DFT results

Ir2Te in P63/mmc
functional: r2SCAN meta-GGA
conventional cell volume: 111.7 Å³
number of formula units Z: 2
volume per atom: 18.61 Å³

simple hexagonal Sn
functional: revPBE
conventional cell volume (1 atom): 28.83 Å³

indium telluride (In2Te3) in I4_1md
functional: DFT (PBEsol)
conventional cell volume: 802.9 Å³
number of formula units Z: 4

InGaPAs in Pmm2
functional: r2SCAN meta-GGA
conventional cell volume: 96.69 Å³
number of formula units Z: 1